We ran HSE06 on Cd vacancy in CdGaSbSe in R3m (remark: further charges may be stable) and found that its transition level above valence band (-1/-2) is 0.36 eV and its transition level below conduction band (-1/-2) is 0.60 eV.
We ran HSE06 on substitutional praseodymium on the strontium site in orthorhombic Ba$_3$SrO$_4$ in Cmmm (remark: further charges may be stable; 4f levels left out) and found that its transition level above valence band (+1/0) is 3.40 eV and its transition level below conduction band (+1/0) is 0.00 eV.